Within DFT (PBEsol), BaZnOS in Cmcm is found to have a formation energy of -1.87 eV/atom. Experimentally, GaSe (phase not stated) has a formation enthalpy of -38.5 kcal/mol (298 K). GaSe in C2/m was studied in r2SCAN+D4, where its formation energy equals -0.65 eV/atom. Within DFT (r2SCAN), LiCrH2O in Imm2 is found to have a formation energy of -0.87 eV/atom. Within DFT (r2SCAN), AuC₅₈Cs₇ in P2/m is found to have a formation energy of -0.06 eV/atom.